Computed values

* Ta4MnFe3 in P4/mmm: r2SCAN + spin-orbit coupling orbital moments (spins along c, Mn) -0.004 μB, orbital moments (spins along a, Mn) -0.009 μB
* spinel MgTi2S4 in Fd-3m, cubic: r2SCAN + spin-orbit coupling orbital moments (spins along a, Ti) -0.014 μB